Calculated properties

With r2SCAN+U, we obtain for YBi3Cr4O12 (Pm) a bulk-to-shear modulus ratio of 2.11, a v_l of 6.27 km s⁻¹, a transverse sound velocity of 3.38 km s⁻¹, a mean sound velocity v_m of 3.77 km s⁻¹, a Θ_D of 497 K and a minimum lattice thermal conductivity κ_min of 1.4 W m-1 K-1.

With r2SCAN+rVV10 with HSE06 band edges, we obtain for the rhombohedral InSe (0001)/trigonal La2O3 (0001) heterointerface an E_v(InSe) - E_v(La2O3) of 0.56 eV and an E_c(InSe) - E_c(La2O3) of -3.59 eV.

With HSE06, we obtain for BSi2P (I-42d) an atomic volume of 15.1 A^3/atom.

Calculations on V4CoRu5 (P4/mmm) with r²SCAN yield a L* value of 83, a color coordinate a* of 1, a b* coordinate in CIELAB colour space of -2 and a chroma in the CIE L*a*b* colour space of 2.

With r²SCAN, we obtain for RbMnRu2O8 (P-1) a m_e* at 14° from [1−10] of 2.5 m_e, a m_e* at 14° from [110] of 5.2 m_e and a m_e* (4° from c*) of 31 m_e.

With r2SCAN+SOC, we obtain for HfScIr2 (P4_2/mmc) (remark: doubtful: the cells may differ in a second way, such as a distortion that only some of them made, so their differences needn't come from the stated change) a density of states N(E) averaged over approximately E_F ± 0.4 eV of 0.655 states/eV per atom.

Calculations on Sr2Ca(BO3)2 (C2/m) with r²SCAN yield a hull distance of 4 meV per atom, an energy of cohesion of 6.30 eV/atom and a calculated density of 4.01 g/cm3.

With r2SCAN+rVV10 and r2SCAN, we obtain for BaSr2Bi2 (P-3m1) a frequency of the strongest IR mode of 116 cm^-1, an intensity of the strongest IR band of 260 km/mol, an IR intensity summed over all modes of 596 km/mol and a highest polar longitudinal optical phonon frequency of 135 cm^-1.

With r²SCAN, we obtain for YFeNiP2 (I-4m2) a fractional change in magnetic moment per fractional change in volume of 1.13 and a bulk modulus (K) of 143 GPa.

With r2SCAN+U, we obtain for Cs2PuCl4 (I4/mmm) an atomic volume of 39.2 A^3/atom.

With AM05, we obtain for Bi2RuAlO6 (R-3m) (remark: doubtful: it includes the strain energy of another functional's geometry) a ΔH_f of -1.53 eV/atom.

With HISS, we obtain for Ni3CuAl2 (P3m1) ((11-20) plane strained biaxially by -2.4%) a density of states N(E) averaged over approximately E_F ± 0.2 eV of 0.333 states/eV per atom, an elastic strain energy of 11.59 meV per atom and a half-trace of the in-plane stress tensor (compression negative) of -6.565 GPa.

Calculations on Ca2Mg (P4/mmm) with r²SCAN yield a ħω_p (intraband, unscreened) of 4.56 eV, a lowest principal unscreened plasma frequency of 4.36 eV, a first (lowest) plasmon energy of 9.22 eV, a negative of the ratio of the real to the imaginary part of the permittivity at 633 nm of 1.6, an α_s (opaque sample) of 27 % and a visible transmittance T_vis at a film thickness of 10 nm of 56 %.

With r²SCAN, we obtain for Ba3Cu2HgO6 (P4/mmm) a ΔH_f of -1.82 eV/atom.

With r2SCAN+rVV10, we obtain for NpAsTe (P21/m) a density of states at the Fermi energy of 0.26 per eV per atom.

Calculations on PdAgAu (C2/m) with r²SCAN yield a palladium 4d density of states at the Fermi energy per eV per palladium atom of 0.39, a silver 4d density of states at the Fermi energy per eV per silver atom of 0.036 and a gold 5d density of states at the Fermi energy per eV per gold atom of 0.080.

With r2SCAN+rVV10 with HSE06 band edges, we obtain for rhombohedral NiS (10-11)/rhombohedral CaGa2As2 (10-14) (remark: this method failed a lab check: a barrier's change between two metals on one substrate) a Schottky barrier height for electrons of 1.10 eV and a Schottky barrier height for holes of -0.699 eV.

Calculations on a hydrogen interstitial (H_i) in BaAuSF (Cmme) with r2SCAN with HSE06 band edges yield a zero-phonon line energy E_ZPL for capture of a hole by the defect with charge 0 of 1.36 eV, a structural relaxation energy after a defect of charge 0 captures a hole of 0.37 eV, a mean phonon energy ħω for hole capture at q = 0 of 31 meV, a lower limit of the Huang-Rhys parameter for hole capture at q = 0 of 11.7, a classical hole capture barrier from the configuration coordinate diagram (initial charge 0) of 0.67 eV and a luminescence band maximum for radiative capture of a hole by the defect with charge 0 of 0.99 eV.

With r²SCAN, we obtain for Cu substituting for Ir (site 2 of 2) in Pu2Ir (P31m) (1 in 9) (remark: doubtful: it includes the strain energy of another functional's geometry) a substitution energy of 1.71 eV.

Calculations on Ti2SbP (R3m) with r²SCAN yield a L* value of 75, a color coordinate a* of 0.00, a b* coordinate in CIELAB colour space of 2 and a chroma in the CIE L*a*b* colour space of 2.

Calculations on Fe5Rh (P4/mmm) with r²SCAN yield an electric field gradient V_zz at Rh of 0.95 ×10²¹ V/m² and an asymmetry parameter of the electric field gradient at Rh of 0.00.

Calculations on the (171) surface of PtB5P7O26 (P2) with r²SCAN (remark: may be polar) yield a surface energy per unit area of 0.93 J/m^2.

With sX-LDA, we obtain for Al3PAs2 (P6_3mc) a computed bandgap energy of 1.96 eV.

With r²SCAN, we obtain for Sr2Pt5Si4 (Fmmm) a resistivity × MFP, worst axis of 26.7 ×10⁻¹⁶ Ω m².

With r2SCAN with HSE06 band edges, we obtain for a native oxygen interstitial (O_i) in rhombohedral lanthanum oxide fluoride (at the allowed chemical potentials that minimize its formation energy) (remark: further charges may be stable) a formation energy E_f of the defect with charge -1 for a Fermi level at the top of the valence band of 4.19 eV.

Calculations on CuAg8 (C2/m) with r²SCAN yield a volume-specific absorption cross-section σ_abs/V of a small sphere in H₂O (400–700 nm) of 50 μm²/μm³ and a volume-specific absorption cross-section σ_abs/V of a small sphere in H₂O (700–1350 nm) of 0.40 μm²/μm³.

With r2SCAN+rVV10, we obtain for C8H8AgF3N4O3S (P-1) a C24 of -5.6 GPa, a C25 of -0.5 GPa, a C26 of -0.5 GPa, a C34 of -7.4 GPa, a C35 of 8.8 GPa and a C36 of -0.3 GPa.

Calculations on Y2PdAs2 (P6_3mc) with r²SCAN yield an ε″ (interband, 0.5 eV) of 0.16, an ε″ (interband, 0.75 eV) of 0.85, an ε″ (interband, 1 eV) of 6.3, an ε″ (interband, 1.25 eV) of 14, an ε″ (interband, 1.5 eV) of 22 and an ε″ (interband, 2 eV) of 16.

With r²SCAN, we obtain for ZrTi5C6 (C2/m) an average Bader volume of Zr of 10.6 Å3, an average Bader volume of Ti of 8.0 Å3 and an average Bader volume of C of 12.9 Å3.

Calculations on BaGa7 (C2/m) with r²SCAN yield an electric field gradient V_zz at Ba of -4.41 ×10²¹ V/m², an asymmetry parameter of the electric field gradient at Ba of 0.81, a Ba quadrupolar coupling constant C_Q (absolute value) of 25.2 MHz and a highest pure quadrupole resonance frequency of barium of 13.9 MHz.

With r²SCAN, we obtain for Rh2AgB (R-3m) a B quadrupolar coupling constant C_Q (absolute value) of 0.377 MHz and a highest pure quadrupole resonance frequency of boron of 0.189 MHz.

With r2SCAN+rVV10, we obtain for IrCl4F6 (P2_1/c) an average Ir Bader charge of 2.69 e, an average Cl Bader charge of 0.09 e and an average F Bader charge of -0.51 e.